Simulation summary

## CaPt(OH)6 [R3, rhombohedral]
r2SCAN+rVV10 results
total spin moment: 0.00 μB/formula unit